Calculations on a pair made of a N dopant on an O site and a Lu dopant on a Hf site in monoclinic HfO2 with HSE (remark: the host may rearrange around Lu_Hf–N_O(+5); Lu_Hf–N_O(+5) may not be converged; the host may rearrange around N_O(+6); N_O(+6) may not be converged) yield a binding energy (positive if they attract) (Fermi level at the host's own trapped hole's level) of 0.98 eV.